DFT results

CAM-B3LYP gives the potassium lanthanum yttrium oxide K2LaYO4 (space group #10) a unit cell volume of 139.3 Å³, a number of formula units Z of 1 and a volume per atom of 17.41 Å³.
r2SCAN+rVV10 gives the barium platinum hydride BaPtH3 (space group #139) a unit cell volume (20 atoms) of 268.6 Å³.